At the HSE06 with spin–orbit coupling level, electrons in TiGeTe₆ in C2/m shows a peak relaxation-time-normalized power factor at 300 K of 19 ×10¹⁰ W/(m K² s), a peak relaxation-time-normalized power factor at 600 K of 36 ×10¹⁰ W/(m K² s) and a peak relaxation-time-normalized power factor at 900 K of 41 ×10¹⁰ W/(m K² s).
According to r2SCAN with spin–orbit coupling, holes in half-Heusler SnNiTi (remark: The undoped crystal's own electrons and holes change the coefficient by 10 μV/K or more up to 10¹⁹ per cm³ at 600 K and up to 10²⁰ at 900 K, and the second set's often at heavier doping and lower temperature too. Those values, of which some even have their sign reversed, hang on the gap, and on giving electrons and holes the same relaxation time. HSE06 gives these bands a gap of 0.60 eV) has a peak relaxation-time-normalized power factor at 300 K of 23 ×10¹⁰ W/(m K² s), a peak relaxation-time-normalized power factor at 600 K of 56 ×10¹⁰ W/(m K² s) and a peak relaxation-time-normalized power factor at 900 K of 86 ×10¹⁰ W/(m K² s).
At the HSE06 with spin–orbit coupling level, electrons in FeTaP in Pnma shows a peak relaxation-time-normalized power factor at 300 K of 0.17 ×10¹⁰ W/(m K² s), a peak relaxation-time-normalized power factor at 600 K of 0.57 ×10¹⁰ W/(m K² s) and a peak relaxation-time-normalized power factor at 900 K of 0.92 ×10¹⁰ W/(m K² s).
According to HSE06 with spin–orbit coupling, electrons in Li₃N in P6/mmm has a peak relaxation-time-normalized power factor at 300 K of 10 ×10¹⁰ W/(m K² s), a peak relaxation-time-normalized power factor at 600 K of 31 ×10¹⁰ W/(m K² s) and a peak relaxation-time-normalized power factor at 900 K of 56 ×10¹⁰ W/(m K² s).
At the r2SCAN with spin–orbit coupling level, electrons in Ba₂Ge in Pnma (remark: The undoped crystal's own electrons and holes change the coefficient by 10 μV/K or more up to 10¹⁸ per cm³ at 300 K, up to 10¹⁹ at 600 K and up to 10²⁰ at 900 K, and the second set's often at heavier doping and lower temperature too. Those values hang on the gap, and on giving electrons and holes the same relaxation time. r2SCAN usually makes a gap too narrow. HSE06 gives these bands a gap of 0.33 eV) shows a max. power factor/τ (Seebeck magnitude ≥ 100 μV/K, T = 600 K) of 6.8 ×10¹⁰ W/(m K² s).
According to HSE06 with spin–orbit coupling, holes in RhSbO4 in I41md has a peak relaxation-time-normalized power factor at 300 K of 17 ×10¹⁰ W/(m K² s), a peak relaxation-time-normalized power factor at 600 K of 20 ×10¹⁰ W/(m K² s) and a peak relaxation-time-normalized power factor at 900 K of 21 ×10¹⁰ W/(m K² s).
At the r2SCAN with spin–orbit coupling level, electrons in MoBi₆O₁₂ in R-3 shows a peak relaxation-time-normalized power factor at 300 K of 14 ×10¹⁰ W/(m K² s), a peak relaxation-time-normalized power factor at 600 K of 27 ×10¹⁰ W/(m K² s) and a peak relaxation-time-normalized power factor at 900 K of 33 ×10¹⁰ W/(m K² s).
At the HSE06 with spin–orbit coupling level, holes in V₄SnO₁₂ in C2 (remark: The holes are so heavy that they may hop rather than move in bands, which the calculation assumes) shows a peak relaxation-time-normalized power factor at 300 K of 4.9 ×10¹⁰ W/(m K² s), a peak relaxation-time-normalized power factor at 600 K of 5.0 ×10¹⁰ W/(m K² s) and a peak relaxation-time-normalized power factor at 900 K of 5.9 ×10¹⁰ W/(m K² s).
At the r2SCAN with spin–orbit coupling level, electrons in InCd₂AgS₄ in I-42m shows a peak relaxation-time-normalized power factor at 300 K of 1.5 ×10¹⁰ W/(m K² s), a peak relaxation-time-normalized power factor at 600 K of 4.2 ×10¹⁰ W/(m K² s) and a peak relaxation-time-normalized power factor at 900 K of 7.5 ×10¹⁰ W/(m K² s).
At the r2SCAN with spin–orbit coupling level, holes in SmNa₃Br₆ in R-3 shows a peak relaxation-time-normalized power factor at 300 K of 8.6 ×10¹⁰ W/(m K² s), a peak relaxation-time-normalized power factor at 600 K of 11 ×10¹⁰ W/(m K² s) and a peak relaxation-time-normalized power factor at 900 K of 12 ×10¹⁰ W/(m K² s).
According to HSE06 with spin–orbit coupling, electrons in chalcopyrite SnMgSb₂ has a peak relaxation-time-normalized power factor at 300 K of 13 ×10¹⁰ W/(m K² s), a peak relaxation-time-normalized power factor at 600 K of 39 ×10¹⁰ W/(m K² s) and a peak relaxation-time-normalized power factor at 900 K of 63 ×10¹⁰ W/(m K² s).
According to r2SCAN with spin–orbit coupling, electrons in Bi₂Sr₅OS in P4/mmm (remark: The undoped crystal's own electrons and holes change the coefficient by 10 μV/K or more up to 10¹⁸ per cm³ at 900 K, and the second set's often at heavier doping and lower temperature too. Those values hang on the gap, and on giving electrons and holes the same relaxation time. r2SCAN usually makes a gap too narrow) has a peak relaxation-time-normalized power factor at 300 K of 5.8 ×10¹⁰ W/(m K² s), a peak relaxation-time-normalized power factor at 600 K of 19 ×10¹⁰ W/(m K² s) and a peak relaxation-time-normalized power factor at 900 K of 36 ×10¹⁰ W/(m K² s).
According to HSE06 with spin–orbit coupling, electrons in Cd(C4H3N2Cl)2(SCN)2 in P-1 has a peak relaxation-time-normalized power factor at 300 K of 6.0 ×10¹⁰ W/(m K² s), a peak relaxation-time-normalized power factor at 600 K of 11 ×10¹⁰ W/(m K² s) and a peak relaxation-time-normalized power factor at 900 K of 13 ×10¹⁰ W/(m K² s).
At the r2SCAN with spin–orbit coupling level, holes in double perovskite WMgBa₂O₆ shows a peak relaxation-time-normalized power factor at 300 K of 36 ×10¹⁰ W/(m K² s), a peak relaxation-time-normalized power factor at 600 K of 62 ×10¹⁰ W/(m K² s) and a peak relaxation-time-normalized power factor at 900 K of 72 ×10¹⁰ W/(m K² s).
According to r2SCAN with spin–orbit coupling, holes in Ge₃AsP₂ in C2/m (remark: The undoped crystal's own electrons and holes change the coefficient by 10 μV/K or more up to 10¹⁹ per cm³ at 900 K, and the second set's often at heavier doping and lower temperature too. Those values hang on the gap, and on giving electrons and holes the same relaxation time. r2SCAN usually makes a gap too narrow. HSE06 gives these bands a gap of 1.07 eV) has a peak relaxation-time-normalized power factor at 300 K of 6.4 ×10¹⁰ W/(m K² s), a peak relaxation-time-normalized power factor at 600 K of 15 ×10¹⁰ W/(m K² s) and a peak relaxation-time-normalized power factor at 900 K of 22 ×10¹⁰ W/(m K² s).
According to r2SCAN with spin–orbit coupling, holes in Sn₇GeO₁₆ in Immm has a peak relaxation-time-normalized power factor at 300 K of 4.9 ×10¹⁰ W/(m K² s), a peak relaxation-time-normalized power factor at 600 K of 11 ×10¹⁰ W/(m K² s) and a peak relaxation-time-normalized power factor at 900 K of 15 ×10¹⁰ W/(m K² s).
According to r2SCAN with spin–orbit coupling, electrons in Ag₃LaS₃ in R-3 has a peak relaxation-time-normalized power factor at 300 K of 2.1 ×10¹⁰ W/(m K² s), a peak relaxation-time-normalized power factor at 600 K of 5.8 ×10¹⁰ W/(m K² s) and a peak relaxation-time-normalized power factor at 900 K of 10 ×10¹⁰ W/(m K² s).
According to r2SCAN with spin–orbit coupling, holes in Be₂Si₂As₃P in C2 has a peak relaxation-time-normalized power factor at 300 K of 11 ×10¹⁰ W/(m K² s), a peak relaxation-time-normalized power factor at 600 K of 37 ×10¹⁰ W/(m K² s) and a peak relaxation-time-normalized power factor at 900 K of 71 ×10¹⁰ W/(m K² s).
According to HSE06 with spin–orbit coupling, electrons in HfSrO₃ in P4/mbm has a max. power factor/τ (Seebeck magnitude ≥ 100 μV/K, T = 300 K) of 5.0 ×10¹⁰ W/(m K² s).
According to r2SCAN with spin–orbit coupling, holes in Mg3Sb2 in P-3m1 (remark: The undoped crystal's own electrons and holes change the coefficient by 10 μV/K or more up to 10¹⁸ per cm³ at 600 K and up to 10¹⁹ at 900 K, and the second set's often at heavier doping and lower temperature too. Those values, of which some even have their sign reversed, hang on the gap, and on giving electrons and holes the same relaxation time. r2SCAN usually makes a gap too narrow. HSE06 gives these bands a gap of 0.48 eV) has a max. power factor/τ (Seebeck magnitude ≥ 100 μV/K, T = 600 K) of 9.0 ×10¹⁰ W/(m K² s) and a max. power factor/τ (Seebeck magnitude ≥ 100 μV/K, T = 900 K) of 18 ×10¹⁰ W/(m K² s).
According to HSE06 with spin–orbit coupling, electrons in SnBeAsP in I2₁2₁2₁ has a peak relaxation-time-normalized power factor at 300 K of 9.8 ×10¹⁰ W/(m K² s), a peak relaxation-time-normalized power factor at 600 K of 40 ×10¹⁰ W/(m K² s) and a peak relaxation-time-normalized power factor at 900 K of 85 ×10¹⁰ W/(m K² s).
At the r2SCAN with spin–orbit coupling level, electrons in Ti₃SrBa₂O₉ in Cmm2 shows a peak relaxation-time-normalized power factor at 300 K of 9.8 ×10¹⁰ W/(m K² s) and a peak relaxation-time-normalized power factor at 600 K of 24 ×10¹⁰ W/(m K² s).
At the HSE06 with spin–orbit coupling level, holes in alpha-CdP₂ shows a max. power factor/τ (Seebeck magnitude ≥ 100 μV/K, T = 300 K) of 13 ×10¹⁰ W/(m K² s).
At the HSE06 with spin–orbit coupling level, electrons in Sc₂Se₃ in R-3 shows a peak relaxation-time-normalized power factor at 300 K of 26 ×10¹⁰ W/(m K² s), a peak relaxation-time-normalized power factor at 600 K of 37 ×10¹⁰ W/(m K² s) and a peak relaxation-time-normalized power factor at 900 K of 42 ×10¹⁰ W/(m K² s).
At the r2SCAN with spin–orbit coupling level, electrons in phenacite-type Zn₂GeO₄ shows a peak relaxation-time-normalized power factor at 300 K of 2.3 ×10¹⁰ W/(m K² s), a peak relaxation-time-normalized power factor at 600 K of 6.2 ×10¹⁰ W/(m K² s) and a peak relaxation-time-normalized power factor at 900 K of 11 ×10¹⁰ W/(m K² s).
At the r2SCAN with spin–orbit coupling level, electrons in SnSrSeS in Pmm2 (remark: The undoped crystal's own electrons and holes change the coefficient by 10 μV/K or more up to 10¹⁸ per cm³ at 600 K and up to 10¹⁹ at 900 K, and the second set's often at heavier doping and lower temperature too. Those values, of which some even have their sign reversed, hang on the gap, and on giving electrons and holes the same relaxation time. r2SCAN usually makes a gap too narrow. HSE06 gives these bands a gap of 0.47 eV) shows a peak relaxation-time-normalized power factor at 300 K of 3.0 ×10¹⁰ W/(m K² s), a peak relaxation-time-normalized power factor at 600 K of 13 ×10¹⁰ W/(m K² s) and a peak relaxation-time-normalized power factor at 900 K of 33 ×10¹⁰ W/(m K² s).
According to HSE06 with spin–orbit coupling, holes in BaSn2 in P-3m1 has a peak relaxation-time-normalized power factor at 300 K of 9.2 ×10¹⁰ W/(m K² s), a peak relaxation-time-normalized power factor at 600 K of 11 ×10¹⁰ W/(m K² s) and a peak relaxation-time-normalized power factor at 900 K of 17 ×10¹⁰ W/(m K² s).
According to HSE06 with spin–orbit coupling, holes in GaInCu₂Te₄ in I-4 has a peak relaxation-time-normalized power factor at 300 K of 5.0 ×10¹⁰ W/(m K² s), a peak relaxation-time-normalized power factor at 600 K of 15 ×10¹⁰ W/(m K² s) and a peak relaxation-time-normalized power factor at 900 K of 32 ×10¹⁰ W/(m K² s).
At the r2SCAN with spin–orbit coupling level, electrons in Ge₃PO₄F₃ in P1 shows a peak relaxation-time-normalized power factor at 300 K of 14 ×10¹⁰ W/(m K² s), a peak relaxation-time-normalized power factor at 600 K of 26 ×10¹⁰ W/(m K² s) and a peak relaxation-time-normalized power factor at 900 K of 30 ×10¹⁰ W/(m K² s).
According to HSE06 with spin–orbit coupling, electrons in AlGaMgTe₂Se₂ in P1 has a max. power factor/τ (Seebeck magnitude ≥ 100 μV/K, T = 300 K) of 6.0 ×10¹⁰ W/(m K² s).
At the HSE06 with spin–orbit coupling level, holes in Cs₃As₅O₉ in P31m shows a peak relaxation-time-normalized power factor at 300 K of 11 ×10¹⁰ W/(m K² s), a peak relaxation-time-normalized power factor at 600 K of 12 ×10¹⁰ W/(m K² s) and a peak relaxation-time-normalized power factor at 900 K of 9.6 ×10¹⁰ W/(m K² s).
At the HSE06 with spin–orbit coupling level, electrons in Ru3Al2Si3 in P-1 shows a peak relaxation-time-normalized power factor at 300 K of 13 ×10¹⁰ W/(m K² s), a peak relaxation-time-normalized power factor at 600 K of 23 ×10¹⁰ W/(m K² s) and a peak relaxation-time-normalized power factor at 900 K of 28 ×10¹⁰ W/(m K² s).